KCo2Se2 [I4/mmm, #139] / r2SCAN / Bader partial charge averaged over K sites 0.81 e / Bader partial charge averaged over Co sites 0.54 e / Bader partial charge averaged over Se sites -0.94 e
K2IF5 [P-1] / r2SCAN / n-type DOS effective mass 5.6 m0 / effective DOS Nc (T = 300 K) 3.3e+20 cm⁻³ / CB1–CB2 separation 0.47 eV / hole effective mass mh* 6.4 m0 / DOS effective mass m*_DOS (holes) 7.8 m0 / effective density of states in the valence band at 300 K 5.5e+20 cm⁻³
BaFe3(PO4)3 [Imma, #74] / r2SCAN+U and HSE06 / static k value 9.6
a-Hf16.67Si16.67O66.67, point defect Ce_Hf, mean over sites / HSE06 (remark: this method failed its lab check; a learned potential made the glass) / (0/+) level relative to the valence band maximum 0.69 eV / (0/+) level's depth below the conduction band minimum 5.25 eV / (-/0) level relative to the valence band maximum 3.05 eV / (-/0) level's depth below the conduction band minimum 2.89 eV
WSe2 on ZrSe2 / r2SCAN+rVV10 with HSE06 band edges (remark: this method failed a lab check: barrier for holes) / valence band offset ΔEv (positive if lower in WSe2) -0.705 eV
α-V2O5, point defect Co_V, in the growth that favours it most / r2SCAN+rVV10 with HSE06 band edges (remark: further charges may be stable) / energy of formation for net charge -2 with the electron chemical potential at the VBM 8.62 eV
Cs2Rb2TeSe [P4mm, #99] / r2SCAN+rVV10 / me* 0.34 m0
La3CrAl3Ge2(10-10) slab [P-62m, #189], 18.6 Å film / r2SCAN / density of states within about 0.2 eV of the Fermi energy 0.325 states/eV per atom / spin polarization near the Fermi level -14.35 % / highest spin magnetic moment among all atomic sites 3.568 μ_B
AgCrMo2O8 [P-3m1, #164] / r2SCAN+U / Vzz(Ag) -6.59 ×10²¹ V/m² / Ag quadrupolar asymmetry parameter ηQ 0.00 / Vzz(Cr) -0.23 ×10²¹ V/m² / Cr quadrupolar asymmetry parameter ηQ 0.24 / absolute value of eQV_zz/h at the chromium nucleus 0.841 MHz / highest Cr NQR frequency 0.424 MHz
Sc2TiZnN [P4/mmm, #123] / r2SCAN / lattice parameter along the a axis 4.367 angstrom / lattice parameter c 4.142 angstrom / volumetric mass density 4.565 g/cc / ⟨dNN⟩ 2.304 angstrom / mean bond length at the Sc site for 2-fold coordination 2.184 angstrom
Rb7ZrP4 [Pmn2_1, #31] / r2SCAN+rVV10 / formation enthalpy -0.56 eV per atom
Sr7SnP6 [Ibam, #72] / r2SCAN+rVV10 / n-type DOS effective mass 0.28 m0 / effective DOS Nc (T = 300 K) 3.8e+18 cm⁻³ / CB1–CB2 separation 0.43 eV / hole effective mass mh* 2.4 m0 / DOS effective mass m*_DOS (holes) 3.9 m0 / effective density of states in the valence band at 300 K 1.9e+20 cm⁻³